Computed values

| formula | method | electron complexity factor (HSE06) | smallest principal electron effective mass (HSE06) [m₀] | HSE06 electron effective mass along the heaviest direction [m₀] | HSE06 minimum direct CB1–CB2 splitting near the CBM [eV] | assured electron complexity factor (HSE06) | assured m*_DOS,e (HSE06) [m₀] |
|---|---|---|---|---|---|---|---|
| CuAu-ordered Ga0.5Al0.5As | HSE06 hybrid DFT | 2.2 | 0.17 | 0.17 | 0.10 | 2.2 | 0.29 |